First-principles data

[DFT-r2SCAN] orthorhombic Cu2 S2 Si1 Te1 in Imm2: density = 4.772 g/cm³, mean distance to the nearest neighbour = 2.257 Å, mean distance from Si to its 2 nearest neighbours = 2.128 Å
[DFT-r2SCAN] Y6PtTe5 in P-3m1, (01-14) surface: adsorption energy of whole H2 in r2SCAN = -0.16 eV
[DFT-r2SCAN] SrCa3Mg6Ga2 in R3m: formation energy = -0.21 eV/atom
[DFT-r2SCAN] orthorhombic B2 Pu1 Ru1 in Pnma, (1 0 0)-oriented surface, Ru termination above 2 B: moment within spheres of topmost atoms (Pu) = 4.74 μB